DFT results

| Compound | Space group | Method | Result |
|---|---|---|---|
| Hf₃Ge₂ | P4/mbm, #127 | GGA-PBEsol | unit cell volume (10 atoms) 183.2 Å³ |
| Mg₂CdZnO₄ | P4/mmm, #123 | SevenNet-l3i5 (machine-learned potential) | unit cell volume 88.40 Å³; number of atoms in the cell 8 |
| KYbSiS₄ | P2₁, #4 | vdW-DF3-opt2 | unit cell volume (14 atoms) 331.8 Å³ |
| MgB2 | Cmmm | r²SCAN | unit cell volume 242.4 Å³; number of formula units Z 8 |
| InBr | Fm3̄m, #225 | r²SCAN | unit cell volume (Z = 4) 291.0 Å³ |
| MoWS₄ | Cm, #8 | PBE+D3(BJ) | unit cell volume 207.3 Å³; number of formula units Z 2 |
| SiSCl₂ | C2/m, #12 | vdW-DF | unit cell volume 405.4 Å³; number of atoms in the cell 16; volume per atom 25.34 Å³ |
| CTe2 | Pbcn | r2SCAN+rVV10 | unit cell volume (Z = 4) 409.4 Å³ |